Cl2Mg4Se3 (Fdd2, orthorhombic); r2SCAN+rVV10; total spin moment: 0.00 μB per formula unit
Ca4Se3 (R-3m, rhombohedral); r²SCAN; total spin moment: 0.00 μB per formula unit
Cr3Ge (Fm-3m, cubic); LDA (VWN); total spin moment: 0.00 μB per formula unit
Ge2S3 (R-3, rhombohedral); optB86b-vdW; total spin moment: 0.00 μB per formula unit
Re2TiV (Fm-3m, cubic); r²SCAN; total spin moment: 0.00 μB per formula unit
Al7Cu3Ni (R3m, rhombohedral); r²SCAN; total spin moment: 0.00 μB per formula unit
TiFe2Cd (P4/mmm); r²SCAN (remark: doubtful; another spin order may be lower); total spin moment: 3.77 μB per formula unit
AgHgNb (Cmme, orthorhombic); r²SCAN; total spin moment: 0.00 μB per formula unit
ScZr4Co2Ni3Sn5 (C2); r²SCAN; total spin moment: 0.00 μB per formula unit
Cd3Sb4Sr3 (I-43d, cubic); r2SCAN+rVV10; total spin moment: 0.00 μB per formula unit
YMn6SnGe5 (P-6m2); PBE (remark: another spin order may be lower); total spin moment: 11.79 μB per formula unit
CdF6Zn2 (Pbcn, orthorhombic); r²SCAN; total spin moment: 0.00 μB per formula unit
Bi13InPd7 (R3, rhombohedral); r²SCAN; total spin moment: 0.00 μB per formula unit
HgI3SbZn2 (Pmm2, orthorhombic); r2SCAN+rVV10; total spin moment: 0.00 μB per formula unit
IrTe2 (P-3m1); r2SCAN+rVV10; total spin moment: 0.00 μB per formula unit
Ca2MgO6Sb (P21/c, monoclinic); r²SCAN; total spin moment: 1.0 μB per formula unit
Lu3Mn3Ga2Si (P-62m); r²SCAN; total spin moment: 0.00 μB per formula unit
AlAu2Sc (P63/mmc, hexagonal); r²SCAN; total spin moment: 0.00 μB per formula unit
AsBi3Sr8Te2 (C2, monoclinic); r2SCAN+rVV10; total spin moment: 0.00 μB per formula unit
Si3Y (Cmcm, orthorhombic); r2SCAN+rVV10; total spin moment: 0.00 μB per formula unit
O14P4PbV2 (P-1, triclinic); PBEsol+U; total spin moment: 4.00 μB per formula unit
Ti5NbZn4 (P4/mmm); r²SCAN; total spin moment: 0.00 μB per formula unit
As2K2S6Sn (P-3, trigonal); r2SCAN+rVV10; total spin moment: 0.00 μB per formula unit
KCrO2 (R-3m); r2SCAN+U; total spin moment: 0.00 μB per formula unit
CuFe2Hf5 (P4/mmm, tetragonal); r²SCAN; total spin moment: 0.00 μB per formula unit
AuCo3N (Pm-3m, cubic); r²SCAN; total spin moment: 5.07 μB per formula unit
Tl2BaSnTe4 (I-42m); r2SCAN+rVV10; total spin moment: 0.00 μB per formula unit
Ru2ScSi2 (I4/mmm, tetragonal); r²SCAN; total spin moment: 0.00 μB per formula unit
In2SrY3 (Pmc21, orthorhombic); r²SCAN; total spin moment: 0.00 μB per formula unit
Mn5CdSe (P4/mmm); LDA; total spin moment: 0.00 μB per formula unit
NaInO2 (R-3m); r²SCAN; total spin moment: 0.00 μB per formula unit
BiGaTe2 (R-3m, rhombohedral); HSE06+D3; total spin moment: 0.00 μB per formula unit